{"compound": "cubic BaO", "space_group": "F4̄3m, No. 216", "method": "HSE06", "unit cell volume [Å³]": 206.7, "number of formula units Z": 4, "volume per atom [Å³]": 25.84}
{"compound": "A15 V₃Au", "space_group": "Pm3̄n, No. 223", "method": "PET-OMAD-S (machine-learned potential)", "unit cell volume (8 atoms) [Å³]": 111.0, "volume per atom [Å³]": 13.87}
{"compound": "cubic NbWCo₄", "space_group": "F4̄3m, No. 216", "method": "MACE-MPA-0 (machine-learned potential)", "unit cell volume (24 atoms) [Å³]": 296.8}
{"compound": "orthorhombic Li₂VF₆", "space_group": "Pnma, No. 62", "method": "r2SCAN+rVV10", "unit cell volume [Å³]": 382.3, "number of formula units Z": 4}
{"compound": "tetragonal KNa₃HgO₃", "space_group": "P4/nmm, No. 129", "method": "r2SCAN", "unit cell volume [Å³]": 289.9, "number of atoms in the cell": 16}
{"compound": "Li3ClIBr", "space_group": "Cc", "method": "LDA", "unit cell volume [Å³]": 572.9, "number of atoms in the cell": 24}
{"compound": "monoclinic Nb₃VO₁₀", "space_group": "Pm, No. 6", "method": "rev-vdW-DF2", "unit cell volume (14 atoms) [Å³]": 174.8, "volume per atom [Å³]": 12.48}
{"compound": "tetragonal La₉Ga₄", "space_group": "I4/m, No. 87", "method": "PBEsol", "unit cell volume [Å³]": 750.5, "number of atoms in the cell": 26, "volume per atom [Å³]": 28.86}